Computed values

crystal; theory; result
Ca in Al4Ga26In6N36; HSE06 with charge correction, and PBE+U band edges corrected to HSE06; "trap energy E_T − E_V 0.6154 eV; photoluminescence energy 1.61 eV"
25-nm-thick Be-doped Ga24In12N36; VASP (PBE+U); "trap energy E_T − E_V 0.6493 eV; log10(τ_SRH) -6.53 s; log₁₀ η_int at 10 A/cm² 1.84 %"
10-nm-thick Hg-doped Ga17In19N36; VASP (PBE+U); "trap energy E_T − E_V 0.7093 eV; E_b (electron capture) 0.224 eV; log10(τ_SRH) -7.33 s"
Hg center in 1e18 cm⁻³ doped Ga16In20N36 of thickness 1000 nm; HSE06 with charge correction, band edges from PBE+U corrected to HSE06; trap energy E_T − E_V 0.7062 eV
Ba in 8 nm of Ga18In18N36; VASP (HSE06 on PBE+U geometries); "trap energy E_T − E_V 1.116 eV; E_b (electron capture) 0.000740 eV; log10(τ_SRH) -9.87 s; log₁₀ η_int at 10 A/cm² -1.96 %"
Li–O center in Al1Ga19In16N36 (layer thickness 30 nm); VASP (PBE+U); "trap energy E_T − E_V 0.7191 eV; E_b (electron capture) 0.148 eV; log10(τ_SRH) -7.64 s"
arsenic defect in Al9Ga27N36; HSE06 with charge correction, and PBE+U band edges corrected to HSE06; "trap energy E_T − E_V 0.7247 eV; photoluminescence energy 2.73 eV"
carbon–silicon defect pair in the Al12Ga24N36 lattice; HSE06 with charge correction, and PBE+U band edges corrected to HSE06; trap energy E_T − E_V 0.6132 eV